{"compound": "BaSrHf2O6", "space_group": "P4/mmm, no. 123", "method": "PET-MAD-S 1.6 (machine-learned potential)", "cell volume V [Å³]": 142.5, "number of formula units Z": 1, "volume per atom [Å³]": 14.25}
{"compound": "YScO3", "space_group": "P2/m", "method": "DFT-PBE", "unit cell volume [Å³]": 126.2, "number of formula units Z": 2}
{"compound": "KSn2", "space_group": "Fd-3m, no. 227", "method": "DFT-r2SCAN", "cell volume V [Å³]": 748.1, "number of formula units Z": 8}
{"compound": "ZrAg5", "space_group": "P4/mmm, no. 123", "method": "SCAN+rVV10", "unit cell volume [Å³]": 105.9, "number of atoms in the cell": 6}
{"compound": "Cs2KRuC6N6", "space_group": "Fm-3m, no. 225", "method": "DFT-PBEsol", "unit cell volume [Å³]": 1633, "number of atoms in the cell": 64}
{"compound": "LaCuOS", "space_group": "P4/nmm, no. 129", "method": "r2SCAN0", "unit-cell volume (8 atoms) [Å³]": 135.4}
{"compound": "KZnBi", "space_group": "P4/nmm, no. 129", "method": "PET-MAD-S 1.6 (machine-learned potential)", "unit cell volume (6 atoms) [Å³]": 183.9, "volume per atom [Å³]": 30.65}
{"compound": "K2Cd(N3)4", "space_group": "P2, no. 3", "method": "DFT-r2SCAN", "volume of the conventional unit cell [Å³]": 284.5, "number of formula units Z": 1}
{"compound": "Ba3SrSc2Nb2O12", "space_group": "P4mm, no. 99", "method": "MACE-MPA-0 (machine-learned potential)", "unit-cell volume (20 atoms) [Å³]": 287.8}
{"compound": "CsVI3", "space_group": "P63/mmc, no. 194", "method": "DFT-PBE", "unit cell volume (Z = 2) [Å³]": 408.5, "volume per atom [Å³]": 40.85}
{"compound": "Hf5MoIr4", "space_group": "P4/mmm, no. 123", "method": "HISS", "conventional cell volume [Å³]": 174.6, "number of formula units Z": 1}
{"compound": "cubic Laves phase HfW2", "method": "DFT-HSE06", "unit cell volume (Z = 8) [Å³]": 436.4}
{"compound": "ScB3As4", "space_group": "P-4m2", "method": "GFN1-xTB (tight binding)", "remark": "doubtful: it relaxed to a cell whose proportions differ from the given one's by over 8%", "unit-cell volume (Z = 1) [Å³]": 109.4}
{"compound": "BiSb2AsO6", "space_group": "P21, no. 4", "method": "r2SCAN+rVV10", "cell volume V [Å³]": 326.0, "number of atoms in the cell": 20, "volume per atom [Å³]": 16.30}
{"compound": "PbBiO2F", "space_group": "P21/m, no. 11", "method": "DFT-r2SCAN", "unit cell volume (Z = 2) [Å³]": 178.7}
{"compound": "AgInSn2SiN4", "space_group": "P21/c, no. 14", "method": "r2SCAN+rVV10", "unit cell volume [Å³]": 575.6, "number of formula units Z": 4}
{"compound": "NbPF", "space_group": "Cmmm, no. 65", "method": "PET-MAD-S 1.6 (machine-learned potential)", "volume of the unit cell (12 atoms) [Å³]": 195.6, "volume per atom [Å³]": 16.30}
{"compound": "Lu2NbBiO8", "space_group": "C2, no. 5", "method": "DFT-r2SCAN", "unit cell volume (24 atoms) [Å³]": 294.7, "volume per atom [Å³]": 12.28}
{"compound": "PtPdGe2", "space_group": "Pmc21, no. 26", "method": "PET-OMat-S (machine-learned potential)", "volume of the unit cell [Å³]": 134.0, "number of atoms in the cell": 8}
{"compound": "Hf2TiSSe5", "space_group": "P1, no. 1", "method": "HSE06+D3", "volume of the unit cell (Z = 1) [Å³]": 216.2}
{"compound": "WC-type MoN", "space_group": "P-6m2", "method": "DFT (LDA)", "volume of the conventional unit cell (Z = 1) [Å³]": 19.34}
{"compound": "Ca3AlP3", "space_group": "Pnma", "method": "DFT-r2SCAN", "unit cell volume (Z = 4) [Å³]": 638.4}
{"compound": "Zr2TiS2Se4", "space_group": "P3m1, no. 156", "method": "r2SCAN+D3(BJ)", "conventional cell volume (9 atoms) [Å³]": 210.6}
{"compound": "Na3LiO2", "space_group": "Pn-3m, no. 224", "method": "DFT-r2SCAN", "conventional cell volume (12 atoms) [Å³]": 151.2}